Simulation summary

YMnNi<sub>4</sub> [F-43m, no. 216] / r²SCAN+SOC / D(E) averaged from about 0.2 eV below to about 0.2 eV above E<sub>F</sub>: 0.708 states/eV per atom / maximum spin magnetic moment on a single atom: 4.086 μB / maximum absolute site-resolved orbital moment m<sub>orb</sub>: 0.030 μB